First-principles data

r2SCAN run on KAgZrSeS2 in P21/m, at 300 K finished: frequency below which heat is carried in 100 nm grains (50%) = 36 cm-1, frequency below which heat is carried in 100 nm grains (90%) = 176 cm-1